Simulation summary

GeCSi₆ in R3 by DFT-PBE => unit-cell volume (hexagonal axes) 386.6 Å³, number of atoms in the cell 24, volume per atom 16.11 Å³
γ-Si₃N₄ in Fd-3m by PET-OMat-S+D3(BJ) (machine-learned potential) => unit-cell volume (Z = 8) 462.9 Å³, volume per atom 8.266 Å³
Ta₃Ag₂ in I4/mmm by DFT (r2SCAN) => unit-cell volume 175.4 Å³, number of atoms in the cell 10
Be₂Zn₃S₄Se in I-4m2 by DFT (r2SCAN) => unit-cell volume (Z = 2) 360.3 Å³
AuGaSn in F-43m by MS-B86bl => unit-cell volume (12 atoms) 263.4 Å³, volume per atom 21.95 Å³
TiCoNi₂ in I4/mmm by DFT (r2SCAN) => unit-cell volume 92.64 Å³, number of atoms in the cell 8
LiAgCl2 in R3m by CHGNet 0.3.0+D3(BJ) (machine-learned potential) (remark: doubtful: it relaxed to a cell whose proportions differ from the given one's by over 8%) => unit-cell volume (hexagonal axes) 264.0 Å³, number of formula units Z 3, volume per atom 22.00 Å³
Ru₂Ni in I4/mmm by MACE-MPA-0 (machine-learned potential) => unit-cell volume 78.76 Å³, number of formula units Z 2
RuIr₃ in Cmmm by HSEsol+SOC => unit-cell volume (8 atoms) 108.6 Å³, volume per atom 13.57 Å³
TaCo in P4/nmm by SCAN+rVV10 => unit-cell volume 55.07 Å³, number of atoms in the cell 4
YTc₂ in P6₃/mmc by DFT (r2SCAN) => unit-cell volume (12 atoms) 220.0 Å³
Sr₇Sn₃N₂ in Cmmm by DFT (r2SCAN) => unit-cell volume 698.4 Å³, number of atoms in the cell 24, volume per atom 29.10 Å³